First-principles data

La₂Cu₄GaAl in P3̄m1 by DFT (r2SCAN) → energy above hull (E_hull) 38 meV/atom, cohesive energy Ec 4.08 eV atom⁻¹, density of states at the Fermi level 0.69 per eV per atom, Sommerfeld constant without mass enhancement 13.04 mJ/(mol K²), mass per unit volume 6.63 g cm⁻³
Pd₅CuZn₄ in P4/mmm by DFT (r2SCAN) → energy above hull (E_hull) 12 meV/atom, cohesive energy Ec 3.54 eV atom⁻¹, density of states at the Fermi level 0.27 per eV per atom, Sommerfeld constant without mass enhancement 6.4 mJ/(mol K²), mass per unit volume 10.35 g cm⁻³
Y₂Au₃Ga₆ in P6̄2m by DFT (r2SCAN) → energy above hull (E_hull) 20 meV/atom, cohesive energy Ec 3.82 eV atom⁻¹, density of states at the Fermi level 0.36 per eV per atom, Sommerfeld constant without mass enhancement 9.3 mJ/(mol K²), mass per unit volume 9.13 g cm⁻³, formation energy with SOC -0.609 eV atom⁻¹
La₂Pd₃CuGe₄ in P4̄m2 by DFT (r2SCAN) → energy above hull (E_hull) 16 meV/atom, cohesive energy Ec 4.76 eV atom⁻¹, density of states at the Fermi level 0.44 per eV per atom, Sommerfeld constant without mass enhancement 10.3 mJ/(mol K²), mass per unit volume 8.22 g cm⁻³
CeRhPO in P4/nmm by DFT (r2SCAN) → energy above hull (E_hull) 0.0 meV/atom, cohesive energy Ec 6.15 eV atom⁻¹, density of states at the Fermi level 0.82 per eV per atom, Sommerfeld constant without mass enhancement 7.76 mJ/(mol K²), mass per unit volume 7.49 g cm⁻³
La₃Ga₂Si₄ in C2/m by DFT (r2SCAN) → energy above hull (E_hull) 24 meV/atom, cohesive energy Ec 4.77 eV atom⁻¹, density of states at the Fermi level 0.46 per eV per atom, Sommerfeld constant without mass enhancement 9.72 mJ/(mol K²), mass per unit volume 5.52 g cm⁻³
La4RuPt in C2/c by DFT (r2SCAN) → energy above hull (E_hull) 38 meV/atom, cohesive energy Ec 5.20 eV atom⁻¹, density of states at the Fermi level 0.75 per eV per atom, Sommerfeld constant without mass enhancement 10.62 mJ/(mol K²), mass per unit volume 7.69 g cm⁻³, formation energy with SOC -0.574 eV atom⁻¹
YNi₃Sn₂ in P6̄2m by DFT (r2SCAN) → energy above hull (E_hull) 7 meV/atom, cohesive energy Ec 4.54 eV atom⁻¹, density of states at the Fermi level 0.61 per eV per atom, Sommerfeld constant without mass enhancement 8.58 mJ/(mol K²), mass per unit volume 8.06 g cm⁻³, formation energy with SOC -0.440 eV atom⁻¹
BaSr₂Cu₃O₆ in P4/mmm by r²SCAN+U → energy above hull (E_hull) 121 meV/atom, density of states at the Fermi level 0.45 per eV per atom, Sommerfeld constant without mass enhancement 12.8 mJ/(mol K²), mass per unit volume 5.52 g cm⁻³
Ag₂PbCuBr₆ in P1 by r²SCAN+rVV10 → energy above hull (E_hull) 61 meV/atom, cohesive energy Ec 2.80 eV atom⁻¹, density of states at the Fermi level 0.22 per eV per atom, Sommerfeld constant without mass enhancement 5.2 mJ/(mol K²), mass per unit volume 5.83 g cm⁻³, formation energy with SOC -0.526 eV atom⁻¹
Zr₂FeGe in P2₁/m by DFT (r2SCAN) → energy above hull (E_hull) 150 meV/atom, cohesive energy Ec 5.47 eV atom⁻¹, density of states at the Fermi level 0.53 per eV per atom, Sommerfeld constant without mass enhancement 4.96 mJ/(mol K²), mass per unit volume 7.08 g cm⁻³
Mg2Ir5ZnP2 in P4/mbm by DFT (r2SCAN) → energy above hull (E_hull) 10 meV/atom, cohesive energy Ec 5.24 eV atom⁻¹, density of states at the Fermi level 0.26 per eV per atom, Sommerfeld constant without mass enhancement 6.1 mJ/(mol K²), mass per unit volume 13.06 g cm⁻³, formation energy with SOC -0.486 eV atom⁻¹
Mn2Pt3Ga in C2/m by DFT (r2SCAN) → energy above hull (E_hull) 23 meV/atom, cohesive energy Ec 5.11 eV atom⁻¹, density of states at the Fermi level 0.24 per eV per atom, Sommerfeld constant without mass enhancement 3.48 mJ/(mol K²), mass per unit volume 14.41 g cm⁻³, formation energy with SOC -0.693 eV atom⁻¹
Ba₂CuAu₄Ge₃ in P4̄m2 by DFT (r2SCAN) → energy above hull (E_hull) 34 meV/atom, cohesive energy Ec 3.82 eV atom⁻¹, density of states at the Fermi level 0.41 per eV per atom, Sommerfeld constant without mass enhancement 9.6 mJ/(mol K²), mass per unit volume 10 g cm⁻³, formation energy with SOC -0.508 eV atom⁻¹
Mg₉In₂Bi in P4/mmm by DFT (r2SCAN) → energy above hull (E_hull) 29 meV/atom, cohesive energy Ec 1.99 eV atom⁻¹, density of states at the Fermi level 0.38 per eV per atom, Sommerfeld constant without mass enhancement 10.8 mJ/(mol K²), mass per unit volume 3.99 g cm⁻³, formation energy with SOC -0.106 eV atom⁻¹
BiInSe₂ in C2/m by r²SCAN+rVV10 → energy above hull (E_hull) 42 meV/atom, cohesive energy Ec 3.13 eV atom⁻¹, density of states at the Fermi level 0.02 per eV per atom, Sommerfeld constant without mass enhancement 0.20 mJ/(mol K²), mass per unit volume 6.63 g cm⁻³, formation energy with SOC -0.463 eV atom⁻¹